CaCu5-type YCu5 | r²SCAN | unit cell volume: 87.24 Å³ | number of formula units Z: 1
monoclinic Ag5 Bi1 Se5 (C2/m) | r²SCAN | volume of the conventional unit cell (Z = 2): 515.0 Å³
Ca2ZnP2 (Cmc21) | r²SCAN | conventional cell volume: 438.8 Å³ | number of atoms in the cell: 20
cubic Co1 Fe2 Pd1 (Fm-3m) | r²SCAN | cell volume V (16 atoms): 205.1 Å³ | volume per atom: 12.82 Å³